First-principles data

r2SCAN+U+rVV10 run on Cu2Ti5O12 in P21/c finished: unit cell volume = 390.3 Å³, number of atoms in the cell = 38, volume per atom = 10.27 Å³
DFT-PBEsol run on LuAgO in P4/nmm finished: volume of the conventional unit cell = 101.7 Å³, number of atoms in the cell = 6
PET-OMat-S (machine-learned potential) run on ZrTi2N3 in C2/c finished: cell volume V (Z = 4) = 252.9 Å³
SG4 run on Bi2O2Te in I4/mmm finished: unit cell volume (10 atoms) = 197.0 Å³, volume per atom = 19.70 Å³
SCAN+rVV10 run on MgTaPdAu in P4mm finished: cell volume V = 64.06 Å³, number of formula units Z = 1, volume per atom = 16.01 Å³
DFT-r2SCAN run on La8PtAu2 in C2/m finished: unit-cell volume (Z = 2) = 678.9 Å³
DFT-PBE run on Ga7P3Sb4 in Imm2 finished: unit cell volume = 722.7 Å³, number of formula units Z = 2, volume per atom = 25.81 Å³
DFT-r2SCAN run on Mn3CdZn2 in Cmmm (remark: doubtful) finished: cell volume V = 187.2 Å³, number of formula units Z = 2, volume per atom = 15.60 Å³
MACE-MPA-0 (machine-learned potential) run on InPb in I-4m2 finished: unit cell volume = 123.1 Å³, number of formula units Z = 2
DFT-r2SCAN run on Ga(SO4)(OH) in C2/c finished: conventional cell volume (Z = 4) = 324.5 Å³, volume per atom = 10.14 Å³
MACE-MPA-0 (machine-learned potential) run on MgZrSiO5 in Cc finished: conventional cell volume = 408.3 Å³, number of atoms in the cell = 32
r2SCAN+U run on MnGeO4 in I4_1md finished: cell volume (Z = 4) = 223.2 Å³, volume per atom = 9.300 Å³
DFT-PBEsol run on CuAl3 in I4/mmm finished: unit cell volume = 118.1 Å³, number of atoms in the cell = 8, volume per atom = 14.77 Å³
MS-PBEl run on PdGe in P2_13 (remark: doubtful: the cell isn't fully relaxed) finished: unit cell volume (Z = 4) = 124.0 Å³
rVV10 run on SbO2F in Cc finished: cell volume V (Z = 4) = 207.0 Å³
PBEsol+D3 run on Sb4Se3S3 in C2/m finished: conventional cell volume = 494.3 Å³, number of formula units Z = 2, volume per atom = 24.72 Å³
SevenNet-l3i5+D3(BJ) (machine-learned potential) run on ordered Ga1.5Al0.5O3 in R3 finished: conventional cell volume (hexagonal axes, 30 atoms) = 286.4 Å³
DFT (LDA) run on ZrTe in P4/nmm finished: conventional cell volume = 93.44 Å³, number of atoms in the cell = 4, volume per atom = 23.36 Å³
DFT-PBEsol run on ordered In0.4Ga0.6P in R3m finished: conventional cell volume (hexagonal axes, 30 atoms) = 665.1 Å³
DFT-r2SCAN run on Nb5Se2S2 in C2/m finished: cell volume V (Z = 2) = 324.5 Å³, volume per atom = 18.03 Å³
DFT-r2SCAN run on HfGeAs in P4/nmm finished: volume of the conventional unit cell = 110.7 Å³, number of atoms in the cell = 6
DFT-r2SCAN run on V3CrGe4 in R3 finished: cell volume (hexagonal axes) = 343.9 Å³, number of atoms in the cell = 24, volume per atom = 14.33 Å³
DFT-r2SCAN run on NiMg3 in Pm-3m finished: volume of the conventional unit cell (Z = 1) = 69.24 Å³
PET-OMAD-S (machine-learned potential) run on CaAg2Se4 in I4_1/a finished: cell volume V (Z = 4) = 681.9 Å³, volume per atom = 24.35 Å³
PBE+D3 run on calcite-type MgCO3 finished: unit-cell volume (hexagonal axes) = 285.0 Å³, number of atoms in the cell = 30
SevenNet-l3i5 (machine-learned potential) run on LiMgLa2Au4Zn4 in C2/m finished: unit-cell volume = 497.2 Å³, number of formula units Z = 2
MACE-MPA-0 (machine-learned potential) run on PtAu in R-3m finished: cell volume V (hexagonal axes) = 100.2 Å³, number of formula units Z = 3, volume per atom = 16.69 Å³
DFT-r2SCAN run on Ni3Zn3Ga2 in Pmmm finished: volume of the conventional unit cell (8 atoms) = 98.96 Å³
PET-OMAD-S (machine-learned potential) run on chalcopyrite AgGaS2 in I-42d finished: cell volume V = 335.3 Å³, number of atoms in the cell = 16, volume per atom = 20.96 Å³
M06-SX run on YSeS in P1 finished: volume of the conventional unit cell = 149.2 Å³, number of formula units Z = 2, volume per atom = 24.87 Å³
DFT (LDA) run on In3BP4 in P-43m finished: conventional cell volume (8 atoms) = 165.0 Å³
DFT-r2SCAN run on ordered Ba0.5Ca0.5NiRuGe2 in C222 finished: unit cell volume (20 atoms) = 376.9 Å³